Task: estimate the PBEsol result for tetragonal RhCoNiAl<sub>3</sub> (P4mm, no. 99).
Answer: magnetic moment 0.45 μB per formula unit

Task: estimate the r2SCAN+rVV10 result for tetragonal YPt<sub>2</sub>Si<sub>2</sub> (P4/nmm, no. 129).
Answer: magnetic moment 0.00 μB per formula unit

Q: What does HSE06 give for monoclinic Li<sub>6</sub>Hf<sub>2</sub>Zr<sub>5</sub>TiNi<sub>8</sub>In<sub>6</sub>Pb<sub>2</sub> (Cm, no. 8)?
A: The magnetic moment is 0.35 μB per formula unit.

Task: estimate the r2SCAN+U result for orthorhombic Ca<sub>2</sub>FeScO<sub>5</sub> (Pmc2<sub>1</sub>, no. 26).
Answer: magnetic moment 0.00 μB per formula unit

Task: estimate the r2SCAN+U result for orthorhombic Cr<sub>2</sub>VO<sub>6</sub> (Pna2<sub>1</sub>, no. 33).
Answer: magnetic moment 5.00 μB per formula unit

Q: What does PBE give for YNi5 (P6/mmm)?
A: The magnetic moment is 1.26 μB per formula unit.

Q: What does r2SCAN+rVV10 give for wurtzite-stannite Cu<sub>2</sub>MgSiSe<sub>4</sub>?
A: The magnetic moment is 0.00 μB per formula unit.

Task: estimate the r2SCAN result for rhombohedral Fe<sub>3</sub>AlO<sub>6</sub> (R3, no. 146).
Answer: magnetic moment 5.0 μB per formula unit

Task: estimate the r2SCAN+rVV10 result for n = 3 Ruddlesden–Popper Sr<sub>4</sub>Ti<sub>3</sub>O<sub>10</sub>.
Answer: magnetic moment 0.00 μB per formula unit

Task: estimate the LDA result for L12 AlCo<sub>3</sub>.
Answer: magnetic moment 3.62 μB per formula unit

Task: estimate the r2SCAN result for monoclinic Ni<sub>3</sub>Co<sub>2</sub> (C2/c, no. 15) (remark: another spin order may be lower).
Answer: magnetic moment 5.97 μB per formula unit

Q: What does PBE give for hexagonal MnNiAs (P6<sub>3</sub>mc, no. 186)?
A: The magnetic moment is 4.00 μB per formula unit.

Q: What does PBEsol give for hexagonal Ag<sub>2</sub>CoSn (P6<sub>3</sub>/mmc, no. 194) (remark: doubtful)?
A: The magnetic moment is 0.30 μB per formula unit.

Task: estimate the HSE06 result for alpha-Mg<sub>2</sub>C<sub>3</sub>.
Answer: magnetic moment 0.00 μB per formula unit

Task: estimate the r2SCAN result for monoclinic La<sub>2</sub>MgIrO<sub>6</sub> (P2<sub>1</sub>/c, no. 14).
Answer: magnetic moment 0.00 μB per formula unit

Q: What does r2SCAN+rVV10 give for CsMnCu3As2 (Pnma)?
A: The magnetic moment is 0.00 μB per formula unit.

Q: What does r2SCAN give for monoclinic CrNiC (P2<sub>1</sub>/m, no. 11)?
A: The magnetic moment is 0.00 μB per formula unit.

Task: estimate the r2SCAN+U result for monoclinic Rb<sub>2</sub>MnO<sub>4</sub> (C2/m, no. 12) (remark: the magnetic order is undecided).
Answer: magnetic moment 0.00 μB per formula unit

Task: estimate the optB86b-vdW result for antiperovskite Co<sub>3</sub>CuN.
Answer: magnetic moment 3.92 μB per formula unit

Q: What does r2SCAN+U give for monoclinic Cu<sub>3</sub>SnO<sub>5</sub> (C2/c, no. 15) (remark: the magnetic order is undecided)?
A: The magnetic moment is 0.00 μB per formula unit.

Q: What does r2SCAN give for CsGaSe2 (C2/c)?
A: The magnetic moment is 0.00 μB per formula unit.

Task: estimate the r2SCAN+rVV10 result for monoclinic CsPdPaSe<sub>3</sub> (P2<sub>1</sub>/m, no. 11).
Answer: magnetic moment 0.08 μB per formula unit

Task: estimate the r2SCAN+rVV10 result for monoclinic Ag(C<sub>4</sub>H<sub>6</sub>N<sub>2</sub>S)(NO<sub>3</sub>) (P2<sub>1</sub>, no. 4).
Answer: magnetic moment 0.00 μB per formula unit

Task: estimate the r2SCAN+U result for tetragonal GeVO<sub>4</sub> (I4<sub>1</sub>md, no. 109).
Answer: magnetic moment 0.00 μB per formula unit

Task: estimate the r2SCAN+rVV10 result for Ag2ZrTeO6 (C2/m).
Answer: magnetic moment 0.00 μB per formula unit

Task: estimate the r2SCAN+rVV10 result for orthorhombic Hg<sub>2</sub>ZnSe<sub>3</sub> (Imm2, no. 44).
Answer: magnetic moment 0.00 μB per formula unit

Task: estimate the WC result for B2 CoFe.
Answer: magnetic moment 4.43 μB per formula unit

Task: estimate the HSEsol result for ZnNiF6 (R-3).
Answer: magnetic moment 0.00 μB per formula unit

Q: What does r2SCAN+rVV10 give for titanite-type CaSi<sub>2</sub>O<sub>5</sub>?
A: The magnetic moment is 0.00 μB per formula unit.

Q: What does r2SCAN give for rhombohedral Co<sub>3</sub>Al<sub>2</sub> (R-3m, no. 166) (remark: another spin order may be lower)?
A: The magnetic moment is 3.46 μB per formula unit.

Q: What does r2SCAN+rVV10 give for tetragonal CsTl<sub>3</sub>Cl<sub>4</sub> (I4mm, no. 107)?
A: The magnetic moment is 0.00 μB per formula unit.

Task: estimate the LDA result for cubic ZnCr<sub>2</sub>Se<sub>4</sub> (Fd-3m, no. 227).
Answer: magnetic moment 5.91 μB per formula unit